Calculated properties

We ran AM05 on tetragonal SrFI [P4/nmm, No. 129] and found that its unit cell volume is 169.7 Å³, its number of formula units Z is 2 and its volume per atom is 28.28 Å³.
We ran r²SCAN on hexagonal Sn2AgTi6 [P-62m, No. 189] and found that its conventional cell volume (Z = 1) is 165.3 Å³.
When Th2GeI2 [R-3m] is calculated with r2SCAN+D4, the unit cell volume (hexagonal axes) is 528.8 Å³, the number of formula units Z is 3 and the volume per atom is 35.25 Å³.
We ran GGA-PBEsol on trigonal Sn3Ag3Cu4 [P3m1, No. 156] and found that its cell volume (Z = 1) is 182.8 Å³ and its volume per atom is 18.28 Å³.
We ran r²SCAN on cubic Y3MgO [Pm-3m, No. 221] and found that its conventional cell volume (5 atoms) is 113.0 Å³.
When tetragonal NiY5Te4 [I4/m, No. 87] is calculated with r²SCAN, the volume of the conventional unit cell is 569.1 Å³ and the number of formula units Z is 2.
When hexagonal HfN [P6_3/mmc, No. 194] is calculated with SevenNet-0 (machine-learned potential), the cell volume is 46.79 Å³ and the number of formula units Z is 2.
When monoclinic ZnMgSeTe [Cc, No. 9] is calculated with r²SCAN, the unit cell volume is 442.1 Å³ and the number of formula units Z is 4.
We ran r²SCAN on cubic AlInO3 [Pm-3m, No. 221] and found that its cell volume V is 49.30 Å³, its number of formula units Z is 1 and its volume per atom is 9.859 Å³.
When LuGaO3 [C2/m] is calculated with r²SCAN, the unit cell volume is 241.8 Å³ and the number of atoms in the cell is 20.
When monoclinic WHfLi2O6 [C2, No. 5] is calculated with CHGNet 0.3.0 (machine-learned potential), the conventional cell volume (Z = 2) is 255.1 Å³.
We ran PET-MAD-S 1.6+D3(BJ) (machine-learned potential) on rhombohedral Al4TeSe2S [R3m, No. 160] and found that its cell volume (hexagonal axes) is 610.5 Å³, its number of formula units Z is 3 and its volume per atom is 25.44 Å³.
When monoclinic Ga2AsSb [P2_1, No. 4] is calculated with r²SCAN, the volume of the unit cell (8 atoms) is 168.2 Å³ and the volume per atom is 21.03 Å³.
When vacancy-ordered double perovskite PdRb2Br6 is calculated with CHGNet 0.3.0+D3(BJ) (machine-learned potential), the unit cell volume is 1076 Å³, the number of atoms in the cell is 36 and the volume per atom is 29.89 Å³.
When tetragonal In2NbSc [P4/mmm, No. 123] is calculated with r²SCAN, the unit cell volume is 81.96 Å³ and the number of atoms in the cell is 4.
We ran r2SCAN+rVV10 on rhombohedral CdCl2 [R-3m, No. 166] and found that its cell volume V (hexagonal axes) is 222.0 Å³ and its number of formula units Z is 3.